r2SCAN+DMFT at 600 K with J = 0.85 eV, no U on the anions and a fixed double counting run on Zn6Mn5Ge3N14 (R3), j: 0.85, double counting: fixed, bands: r2scan, kelvin: 600, wavelength: 5000 finished: paramagnet's gap in DMFT's optics = 0.0 eV, reflectance at 5000 nm by DMFT = 69 %, absorption coefficient at 5000 nm by DMFT = 14.0 per μm, weight of the conductivity under 0.5 eV by DMFT, as a share of the bands' = 75 %, solar absorptance of a metal's flat surface by DMFT = 65 %, daylight transmittance of a metal's 10 nm film by DMFT = 50 %